{"compound": "Nb2MoTe6", "space_group": "C2/m", "method": "r2SCAN+rVV10", "reflectance (450 nm) [%]": 41, "reflectance (550 nm) [%]": 42, "reflectance (633 nm) [%]": 41, "reflectance (650 nm) [%]": 40}
{"compound": "cubic Ag1 Cs2 F6 Ga1", "space_group": "#225", "method": "r²SCAN", "volume [Å³ per atom]": 17.0}